Simulation summary

[r2SCAN+rVV10 shifted to the HSE06 gap] C10H10BrNS (P-1): direct absorption onset at α = 1 μm⁻¹ = 3.49 eV, calculated absorption edge offset above Eg = 0.02 eV, direct absorption onset at α = 10 μm⁻¹ = 3.71 eV, direct absorption coefficient at 589 nm = 0.00 per μm, maximum theoretical PV efficiency for a 0.5-micrometer-thick absorber (direct absorption only) = 1.3 %
[r2SCAN+U+rVV10 shifted to the HSE06 gap] CsHgMoCl6 (P312): direct absorption onset at α = 1 μm⁻¹ = 3.18 eV, calculated absorption edge offset above Eg = 0.20 eV, direct absorption onset at α = 10 μm⁻¹ = 3.32 eV, direct absorption coefficient at 589 nm = 0.00 per μm, maximum theoretical PV efficiency for a 0.5-micrometer-thick absorber (direct absorption only) = 2.8 %
[r2SCAN+rVV10 shifted to the HSE06 gap] Zn2PdCl6 (C2/c): direct absorption onset at α = 1 μm⁻¹ = 3.24 eV, calculated absorption edge offset above Eg = 0.07 eV, direct absorption onset at α = 10 μm⁻¹ = 4.52 eV, direct absorption coefficient at 589 nm = 0.00 per μm, maximum theoretical PV efficiency for a 0.5-micrometer-thick absorber (direct absorption only) = 2.5 %
[r2SCAN shifted to the HSE06 gap] Sr2SnO4 (P4_2/ncm): direct absorption onset at α = 1 μm⁻¹ = 4.86 eV, calculated absorption edge offset above Eg = 0.29 eV, direct absorption onset at α = 10 μm⁻¹ = 5.57 eV, direct absorption coefficient at 589 nm = 0.00 per μm, maximum theoretical PV efficiency for a 0.5-micrometer-thick absorber (direct absorption only) = 0.0 %
[r2SCAN+rVV10 shifted to the HSE06 gap] C5H5Br3GaN (P2_1/c): direct absorption onset at α = 1 μm⁻¹ = 4.86 eV, calculated absorption edge offset above Eg = 0.03 eV, direct absorption onset at α = 10 μm⁻¹ = 5.20 eV, direct absorption coefficient at 589 nm = 0.00 per μm, maximum theoretical PV efficiency for a 0.5-micrometer-thick absorber (direct absorption only) = 0.0 %
[r2SCAN shifted to the HSE06 gap] TlY(SeO4)2 (P-3m1): direct absorption onset at α = 1 μm⁻¹ = 6.16 eV, calculated absorption edge offset above Eg = 0.49 eV, direct absorption onset at α = 10 μm⁻¹ = 6.33 eV, direct absorption coefficient at 589 nm = 0.00 per μm, maximum theoretical PV efficiency for a 0.5-micrometer-thick absorber (direct absorption only) = 0.0 %
[r2SCAN+rVV10 shifted to the HSE06 gap] C28H37N3O9 (P1): direct absorption onset at α = 1 μm⁻¹ = 3.04 eV, calculated absorption edge offset above Eg = 0.01 eV, direct absorption coefficient at 589 nm = 0.00 per μm, maximum theoretical PV efficiency for a 0.5-micrometer-thick absorber (direct absorption only) = 2.2 %
[r2SCAN+rVV10 shifted to the HSE06 gap] Ca3Sn2S7 (Ima2): direct absorption onset at α = 1 μm⁻¹ = 3.22 eV, calculated absorption edge offset above Eg = 0.09 eV, direct absorption onset at α = 10 μm⁻¹ = 3.34 eV, direct absorption coefficient at 589 nm = 0.00 per μm, maximum theoretical PV efficiency for a 0.5-micrometer-thick absorber (direct absorption only) = 2.8 %